Simulation summary

Formula; Space group; Case; Method; Result
Ag2Au2SnPbO4; C2, #5; ε_biax = -0.5% in the (001) plane; r²SCAN; longest O–neighbour distance in the first coordination sphere 2.327 Å
C4H9NO4Se; Pc, #7; pressurized to 4 GPa; HSE06+D3; "longest O–neighbour distance in the first coordination sphere 1.268 Å; (V − V0)/V0 -15.07 %"
ZrO2; Pca21; +1.5% biaxial strain in the (010) plane; HSE06; "longest O–neighbour distance in the first coordination sphere 2.338 Å; perpendicular strain ε⊥ along the (010) normal -0.953 %"
Ba2MnP2O8; C2/m, #12; ε_biax = -0.8% in the (001) plane; HSE06; "longest O–neighbour distance in the first coordination sphere 1.550 Å; perpendicular strain ε⊥ along the (001) normal 0.595 %"
Os3O6Br5Cl; Fmm2; -1% uniaxial strain along [100]; r2SCAN+D3(BJ); "longest O–neighbour distance in the first coordination sphere 1.852 Å; average Poisson strain 0.396 %"
C14H14N4O6; P-1, #2; uniaxially strained by -2.4% along [010]; HSE06+D3; "longest O–neighbour distance in the first coordination sphere 1.266 Å; average Poisson strain 1.146 %"